Simulation summary

r2SCAN meta-GGA run on LiSr2MnH6 (lithium strontium manganese hydride) (space group Fm-3m) finished: calculated electronic band gap = 1.58 eV